Within r²SCAN, tetragonal Nb2V9SiB6 (No. 124) is found to have a cell volume of 789.8 Å³, a number of formula units Z of 4 and a volume per atom of 10.97 Å³. tetragonal Co2PtNiAl4 (No. 123) was studied in PBEsol, where its cell volume equals 97.12 Å³ and its number of atoms in the cell equals 8. Within MACE-MPA-0 (machine-learned potential), BaSrGa4 (Pmmm) is found to have a cell volume of 166.3 Å³ and a number of formula units Z of 1. tetragonal CoPt3 (No. 129) was studied in PBEsol, where its cell volume (Z = 2) equals 111.7 Å³.